First-principles data

When TiNb2C2 in R-3m is calculated with r2SCAN, quasi-harmonic to first order, the r2SCAN-calculated average linear thermal expansivity at T = 300 K is 5.07 ppm/°C, the mean linear CTE (300–1000 K, r2SCAN) is 6.2 ppm/°C, the r2SCAN-calculated mean Grüneisen constant at 300 K is 1.41 and the (∂P/∂T)_V at 300 K (r2SCAN) is 3.51 MPa/K.